Calculated properties

At the r2SCAN+rVV10 level, Bi2 La1 Y1 in R-3m shows an Im ε_inter at ħω = 3 eV of 13 and an Im ε_inter at ħω = 5 eV of 9.3.
At the r2SCAN level, Ba3 Li2 O6 Ta1 in P-3m1 shows an Im ε_inter at ħω = 0.5 eV of 4.7, an Im ε_inter at ħω = 0.75 eV of 1.1, an Im ε_inter at ħω = 1 eV of 0.45, an Im ε_inter at ħω = 1.25 eV of 0.26, an Im ε_inter at ħω = 1.5 eV of 0.34 and an Im ε_inter at ħω = 2 eV of 0.41.
At the r2SCAN level, Au2 Cu1 Zn6 in Immm shows an Im ε_inter at ħω = 0.5 eV of 78, an Im ε_inter at ħω = 0.75 eV of 38, an Im ε_inter at ħω = 1 eV of 36, an Im ε_inter at ħω = 1.25 eV of 25, an Im ε_inter at ħω = 1.5 eV of 18 and an Im ε_inter at ħω = 2 eV of 11.
At the r2SCAN level, Hf1 Ir2 Pd1 in P4/mmm shows an Im ε_inter at ħω = 3 eV of 32 and an Im ε_inter at ħω = 5 eV of 13.
At the r2SCAN+rVV10 level, Ca4 Cu1 Rh2 Zn1 in P-6m2 shows an Im ε_inter at ħω = 3 eV of 6.0 and an Im ε_inter at ħω = 5 eV of 2.6.
At the r2SCAN level, Al1 Cu2 Ni1 in Pmmn shows an Im ε_inter at ħω = 3 eV of 9.2 and an Im ε_inter at ħω = 5 eV of 8.3.
At the r2SCAN level, Cu1 Sr1 Zn1 in P-6m2 shows an Im ε_inter at ħω = 3 eV of 4.6 and an Im ε_inter at ħω = 5 eV of 2.0.
According to r2SCAN, Ba2 Ge1 Pd6 Te1 in C2/m has an Im ε_inter at ħω = 3 eV of 9.5 and an Im ε_inter at ħω = 5 eV of 4.7.